Compound & Space group & System & Theory & Result \\
\hline
rubidium chloride (110) (Fm$\bar{3}$m) deposited on indium phosphide (110) (F$\bar{4}$3m) & - & - & r²SCAN+rVV10 & interfacial work of separation 0.305 J/m^2; shortest film–substrate distance 2.57 Å; interface dipole potential step ΔV -1.55 eV \\
trigonal Pd$_{6}$S & P$\bar{3}$1c & (0001)-oriented surface & DFT-r2SCAN & E$_{surf}$ 1.24 J/m^2 \\
monoclinic SrZrSi$_{2}$O$_{7}$ & C2 & - & DFT-HSE06 & computed minimum direct band gap 6.605 eV \\
hexagonal Ti$_{2}$GeN & P6$_{3}$/mmc & - & DFT-PBEsol & ρ(300 K) 16.8 μΩ-cm \\
La4Bi2S9 & Pnma & - & r²SCAN and r²SCAN+rVV10 & static dielectric constant 26.2 \\
LaCu7O12 & Im-3 & - & DFT-HSE06 & computed bandgap 1.78 eV \\
hexagonal Zr$_{3}$Ni$_{4}$Si$_{2}$ & P$\bar{6}$2m & - & DFT-r2SCAN & formation energy per atom -0.70 eV per atom \\
orthorhombic Cs$_{2}$RbAsO$_{4}$ & Imm2 & - & r²SCAN shifted to the HSE06 gap & refractive index along the a axis at 589 nm 1.66; real part of the refractive index for E ∥ b at 589 nm 1.65; refractive index along the c axis at 589 nm 1.67 \\
monoclinic CaFe$_{3}$Al$_{9}$ & C2/m & - & DFT-r2SCAN & maximum atomic magnetic moment μ$_{max}$ 2.07 μ_B; saturation magnetisation μ_0M_s 0.30 T; absolute spin polarisation at the Fermi level 16 %; energy of the lowest non-ferromagnetic order relative to the ferromagnetic state 27 meV per magnetic atom \\
CaTaIr & P4/nmm & - & DFT-PBEsol & V/N 23.0 Å³/atom \\
divanadium carbide (110) (Pbcn) deposited on zinc thioaluminate (110) (Fd$\bar{3}$m) & - & - & r²SCAN+rVV10 & shortest film–substrate distance 2.24 Å; interface dipole potential step ΔV -1.19 eV \\
hexagonal Y$_{3}$IrPd$_{2}$Sn$_{3}$ & P$\bar{6}$2m & - & DFT-r2SCAN & single-crystal elastic constant C11 177 GPa; single-crystal elastic constant C12 65.4 GPa; single-crystal elastic constant C13 96.8 GPa; single-crystal elastic constant C33 128 GPa; single-crystal elastic constant C44 54.9 GPa \\
Pt2Te3S & C2/m & - & r²SCAN+rVV10 & density of electronic states at ε$_{F}$ 0.20 per eV per atom \\
rhombohedral Cs$_{2}$VW$_{3}$O$_{12}$ & R$\bar{3}$m & - & r²SCAN+U & average Cs Bader charge 0.92 e; average V Bader charge 2.30 e; average W Bader charge 3.24 e; average O Bader charge -1.16 e \\
triclinic LaFeSn$_{2}$ & P$\bar{1}$ & - & DFT-r2SCAN & single-crystal elastic constant C44 32.4 GPa; single-crystal elastic constant C55 40.3 GPa; single-crystal elastic constant C66 32.4 GPa; single-crystal elastic constant C14 1.3 GPa; single-crystal elastic constant C15 -1.2 GPa; single-crystal elastic constant C16 -1.9 GPa \\
orthorhombic CaRh$_{2}$B$_{2}$ & Fddd & conduction electrons & HSE06 with spin–orbit coupling & thermopower at 900 K for a doping level of 1e+18 cm⁻³ 13 μV K⁻¹; thermopower at 900 K for a doping level of 1e+19 cm⁻³ 13 μV K⁻¹; thermopower at 900 K for a doping level of 1e+20 cm⁻³ 11 μV K⁻¹; thermopower at 900 K for a doping level of 1e+21 cm⁻³ -9 μV K⁻¹ \\